r2SCAN run on tetragonal MgInGaS₄ in I4̄ finished: electron density of states mass = 0.29 m_e, effective density of conduction states at 300 K = 3.8e+18 per cm³, distance to the next conduction band = 0.98 eV, hole mass = 1.2 m_e, hole density of states mass = 3.7 m_e, effective density of valence states at 300 K = 1.8e+20 per cm³